crystal & method & remark & vibrational entropy at 300 K [k_B per atom] & zero-point energy [meV/atom] \\
\hline
Fe–Sc–B glass (56 at.% Fe, 13 at.% Sc and 31 at.% B) & DFT (r2SCAN) & a learned potential made the glass & 2.71 & 56.1 \\
amorphous Si52Al20Na16B12 oxide & r2SCAN+rVV10 & a learned potential made the glass & 1.88 & 99.3 \\
Ni–Zr–Si glass (57 at.% Ni, 35 at.% Zr and 8 at.% Si) & DFT (r2SCAN) & a learned potential made the glass & 3.98 & 32.3 \\
amorphous Zr51Bi30Ti19 oxide & r2SCAN+rVV10 & a learned potential made the glass & 2.59 & 63.6 \\
Ti$_{0.45}$Ta$_{0.38}$Ba$_{0.17}$O$_{x}$ glass & r2SCAN+rVV10 & a learned potential made the glass & 2.47 & 70.0 \\
Ge–Sb–Te–Se glass (28 at.% Ge, 19 at.% Sb, 28 at.% Te and 25 at.% Se) & r2SCAN+rVV10 & a learned potential made the glass & 5.41 & 21.8 \\
amorphous Hf82La18 oxide & r2SCAN+rVV10 & a learned potential made the glass & 2.56 & 64.6 \\
SiBO$_{x}$ glass (Si:B = 81:19) & r2SCAN+rVV10 & a learned potential made the glass; the cells have voids & 1.67 & 109 \\
As–Te glass (31 at.% As and 69 at.% Te) & r2SCAN+rVV10 & a learned potential made the glass & 5.82 & 19.3 \\
Ge–Si–Te glass (23 at.% Ge, 37 at.% Si and 40 at.% Te) & r2SCAN+rVV10 & a learned potential made the glass & 4.33 & 35.4 \\
Ge–As–S glass (21 at.% Ge, 20 at.% As and 59 at.% S) & r2SCAN+rVV10 & a learned potential made the glass & 3.84 & 40.1 \\
Ge–Sb–Te–Se glass (20 at.% Ge, 15 at.% Sb, 37 at.% Te and 28 at.% Se) & r2SCAN+rVV10 & a learned potential made the glass & 5.48 & 22.0 \\